First-principles data

## HfFeGa5 (space group P4/mmm)
r²SCAN results
shear modulus: 57.6 GPa
Young's modulus: 147 GPa
Poisson ratio: 0.27
density: 8.66 g/cm³
hydrostatic bulk modulus: 108 GPa
universal anisotropy index: 0.20

## cubic YbPdAuIn (space group #216)
GGA-PBEsol results
shear modulus: 26 GPa
Young's modulus: 71 GPa

## ThOsSi3 (space group I4mm)
r²SCAN results
shear modulus: 74.7 GPa
Young's modulus: 191 GPa
Poisson ratio: 0.28
density: 9.39 g/cm³
hydrostatic bulk modulus: 141 GPa
universal anisotropy index: 0.09

## tetragonal CoRu2Al3 (space group #123)
r²SCAN results
shear modulus: 117 GPa
Young's modulus: 293 GPa
Poisson ratio: 0.25
density: 7.44 g/cm³
hydrostatic bulk modulus: 198 GPa
universal anisotropy index: 0.21